Simulation summary

* rhombohedral NbNaO3 (space group R3c, no. 161): DFT-PBEsol unit-cell volume (hexagonal axes) 357.5 Å³, number of formula units Z 6, volume per atom 11.92 Å³
* LiMgAs (space group F-43m): DFT-PBEsol unit-cell volume 233.0 Å³, number of formula units Z 4
* Hf2TaZr3N6 (space group R32): r²SCAN+SOC unit-cell volume (hexagonal axes) 418.1 Å³, number of atoms in the cell 36
* ferroelectric TaLiO3: DFT (LDA) unit-cell volume (hexagonal axes) 304.5 Å³, number of atoms in the cell 30
* AlGa3P4 (space group P-4m2, no. 115): GFN1-xTB (tight binding) unit-cell volume (8 atoms) 177.7 Å³
* zinc-blende ScN (space group F-43m, no. 216): PET-MAD-S 1.6 (machine-learned potential) unit-cell volume 115.4 Å³, number of atoms in the cell 8
* TaTl3S4 (space group P-43m, no. 215): r²SCAN+rVV10 unit-cell volume (Z = 1) 444.9 Å³, volume per atom 55.61 Å³
* AgRh5Sc2B2 (space group P4/mbm, no. 127): DFT-r2SCAN unit-cell volume 272.4 Å³, number of formula units Z 2, volume per atom 13.62 Å³